First-principles data

YCoSb2 (space group No. 129) by PBEsol+SOC => electronic density of states near the Fermi level (within about 0.2 eV) 0.569 states/eV per atom, largest local magnetic moment (spin contribution) 0.839 μ_B, maximum on-site orbital magnetic moment (absolute value) 0.045 μ_B
TiNbV2N4 (space group No. 123), (110) biaxial strain, ε = -2% by PBEsol => electronic density of states near the Fermi level (within about 0.2 eV) 0.663 states/eV per atom, strain energy 18.65 meV per atom, average of the two in-plane principal stresses (tension taken as positive) -17.23 GPa
Hf2PbN (space group No. 194) by HSE06 => electronic density of states near the Fermi level (within about 0.2 eV) 0.326 states/eV per atom
Ag5Si (space group No. 38), +3% strain along the [100] axis, no transverse cell relaxation by SCC-DFTB (tight binding) => electronic density of states near the Fermi level (within about 0.2 eV) 0.397 states/eV per atom, strain energy 8.372 meV per atom, axial stress under uniaxial loading (tensile positive) 4.580 GPa
YCu4Zn2 (space group No. 139) by r²SCAN+SOC => electronic density of states near the Fermi level (within about 0.2 eV) 0.452 states/eV per atom
(10-10)-oriented La3PdSn3Ge2 surface (space group No. 189), 13.2-Å-thick slab by r2SCAN (remark: doubtful: the cells may differ in a second way, such as a distortion that only some of them made, so their differences needn't come from the stated change) => electronic density of states near the Fermi level (within about 0.2 eV) 0.443 states/eV per atom
LuNi4Al (space group F-43m) by r2SCAN => electronic density of states near the Fermi level (within about 0.2 eV) 0.737 states/eV per atom, direction-averaged ωp 3.821 eV, ρ × λ (directional average) 10.53 10⁻¹⁶ Ω m²
NbO (space group No. 221), +6.75% [001]/[110] shear strain by WC => electronic density of states near the Fermi level (within about 0.2 eV) 0.407 states/eV per atom, strain energy 19.94 meV per atom, τ_shear 7.559 GPa
Mg2Ti4CN (space group P-3m1) by r²SCAN-L => electronic density of states near the Fermi level (within about 0.2 eV) 0.659 states/eV per atom
GaGeSb (space group No. 166) by PBEsol => electronic density of states near the Fermi level (within about 0.2 eV) 0.116 states/eV per atom, Voigt–Reuss–Hill shear modulus 30.08 GPa, polycrystalline Young's modulus (Hill) 76.24 GPa, elastic stiffness constant C11 94.02 GPa, elastic stiffness constant C12 34.78 GPa, elastic stiffness constant C13 29.72 GPa
W7Cu (space group C2/m), on the lattice of W7Ag by PBEsol => electronic density of states near the Fermi level (within about 0.2 eV) 0.504 states/eV per atom
NpRh2Ge2 (space group No. 139), (110) biaxial strain, ε = +0.5% by PBEsol => electronic density of states near the Fermi level (within about 0.2 eV) 1.821 states/eV per atom, near-EF spin polarization 75.12 %, largest local magnetic moment (spin contribution) 3.641 μ_B, strain energy 0.763 meV per atom, average of the two in-plane principal stresses (tension taken as positive) 1.551 GPa